Computed values

Formula; Space group; Theory; Result
Al₄Ni₁₅V; P4/mmm, tetragonal; r²SCAN; "cell volume (20 atoms) 218.4 Å³; volume per atom 10.92 Å³"
Tl2O2ClBr; Pmm2; SCAN+rVV10; "cell volume 131.2 Å³; number of formula units Z 1"
ScBi₂CaO₆; R3, rhombohedral; r²SCAN; "cell volume (hexagonal axes, 30 atoms) 433.8 Å³; volume per atom 14.46 Å³"
sodium magnesium phosphate (NaMgPO₄); Pna2₁, orthorhombic; r²SCAN+rVV10; "cell volume 353.4 Å³; number of atoms in the cell 28"
RaCd2As2; I4/mmm; r²SCAN+rVV10; "cell volume 270.0 Å³; number of formula units Z 2; volume per atom 27.00 Å³"
Al₂SbAs; P3m1, trigonal; r²SCAN+rVV10; "cell volume 103.7 Å³; number of formula units Z 1"
Gd2Rh11H7; P4/mmm; r²SCAN; "cell volume 232.8 Å³; number of atoms in the cell 20"
chalcopyrite AgGaS2; I-42d; SOGGA; "cell volume 330.5 Å³; number of atoms in the cell 16; volume per atom 20.66 Å³"
PaLuO₄; Pmmn, orthorhombic; r²SCAN; "cell volume 151.9 Å³; number of atoms in the cell 12; volume per atom 12.66 Å³"
Zn₃Hg₂Se₂S₂Te; Pm, monoclinic; Stillinger-Weber (force field); "cell volume 496.5 Å³; number of atoms in the cell 20"
YAl2N3; Imm2; HSE; cell volume (Z = 2) 150.1 Å³
NbTe; P-6m2; r²SCAN+rVV10; cell volume (2 atoms) 42.88 Å³
MgZnHfSnO6; R3; GGA-PBEsol; "cell volume (hexagonal axes, 30 atoms) 339.5 Å³; volume per atom 11.32 Å³"
In₄Ni₄Ru₃FeMn₄; P4̄3m, cubic; HSE; "cell volume 239.0 Å³; number of formula units Z 1"
Ca2Bi2SiO4(PO4)2; P1; r²SCAN+rVV10; "cell volume (Z = 1) 266.2 Å³; volume per atom 14.01 Å³"
BiMgTl; P4/nmm, tetragonal; MS2; "cell volume 175.9 Å³; number of formula units Z 2; volume per atom 29.31 Å³"
Ni₂Co₃Ti; Amm2, orthorhombic; PET-OMat-S (machine-learned potential); cell volume (12 atoms) 137.4 Å³
Pt₃AsSe₅; P31m, trigonal; r²SCAN; "cell volume 185.5 Å³; number of atoms in the cell 9"
HgZnMg₂Te₄; Amm2, orthorhombic; r²SCAN; "cell volume 1049 Å³; number of formula units Z 4"
Bi₆Ag₃PtNi₂; R3̄, rhombohedral; PET-OMat-S (machine-learned potential); "cell volume (hexagonal axes) 862.2 Å³; number of atoms in the cell 36; volume per atom 23.95 Å³"
OsTlBr6; R-3m; GGA-PBEsol; cell volume (hexagonal axes, Z = 3) 713.4 Å³
hcp silver; -; SCC-DFTB (tight binding); "cell volume 38.54 Å³; number of atoms in the cell 2"
W₂ZrMn₂I₁₄; P1, triclinic; r²SCAN; "cell volume 725.6 Å³; number of formula units Z 1; volume per atom 38.19 Å³"
RuBa₂O₆; Fm3̄m, cubic; r²SCAN; "cell volume 541.8 Å³; number of formula units Z 4"
gadolinium disilicide (GdSi₂); I4₁/amd, tetragonal; r²SCAN; cell volume (12 atoms) 233.2 Å³
SnZrTi2O8; P422; LAK; cell volume (12 atoms) 128.7 Å³
Pd₅CrSe; P4/mmm, tetragonal; r²SCAN; "cell volume 111.4 Å³; number of atoms in the cell 7; volume per atom 15.91 Å³"
ReGd₃O₈; P2₁/c, monoclinic; r²SCAN; "cell volume 601.0 Å³; number of atoms in the cell 48"
NbP₄; C2/c, monoclinic; PET-MAD-S 1.6 (machine-learned potential); "cell volume 349.3 Å³; number of formula units Z 4; volume per atom 17.46 Å³"
CdMg4SeTe4; Imm2; GGA-PBEsol; "cell volume 641.3 Å³; number of formula units Z 2"
MgSc2SnSi; Pmc21; r²SCAN; "cell volume 209.7 Å³; number of atoms in the cell 10"
CSi₂; Imma, orthorhombic; GGA-PBEsol; "cell volume 145.4 Å³; number of atoms in the cell 12"